First-principles data

With PBEsol+U, we obtain for Ba2TiZrO6 (#225) a cell volume V of 551.4 Å³ and a number of formula units Z of 4. Calculations on Al2TaNbO8 (#3) with r2SCAN meta-GGA yield a cell volume V of 120.5 Å³ and a number of atoms in the cell of 12. With r2SCAN meta-GGA, we obtain for W2Ga (#140) a cell volume V of 182.8 Å³, a number of atoms in the cell of 12 and a volume per atom of 15.23 Å³. Calculations on MgHf2O5 (Cmcm) with DFT (PBE) yield a cell volume V (Z = 4) of 430.0 Å³ and a volume per atom of 13.44 Å³. Calculations on Cd4SnS3Te2 (I4mm) with MACE-MPA-0 (machine-learned potential) yield a cell volume V (Z = 2) of 519.4 Å³ and a volume per atom of 25.97 Å³. Calculations on HfSn2S4Se2 (#8) with PET-OMat-S+D3(BJ) (machine-learned potential) yield a cell volume V of 418.1 Å³ and a number of atoms in the cell of 18. With r2SCAN+rVV10, we obtain for Sr3Cu2Ga7 (#12) a cell volume V (Z = 2) of 474.5 Å³. Calculations on Pt2GaRhTe2 (R3m) with r2SCAN+D4 yield a cell volume V (hexagonal axes) of 383.9 Å³ and a number of atoms in the cell of 18. With r2SCAN meta-GGA, we obtain for Lu2Ru3Si5 (P4/mnc) a cell volume V (Z = 4) of 621.6 Å³. Calculations on Ba3NBi (#221) with PET-OMAD-S (machine-learned potential) yield a cell volume V (5 atoms) of 164.8 Å³. Calculations on Pb4Se3S (Pm-3m) with r2SCAN meta-GGA yield a cell volume V of 230.8 Å³, a number of atoms in the cell of 8 and a volume per atom of 28.85 Å³. With r2SCAN meta-GGA, we obtain for silicon(IV) oxide (#182) a cell volume V (12 atoms) of 188.1 Å³ and a volume per atom of 15.68 Å³.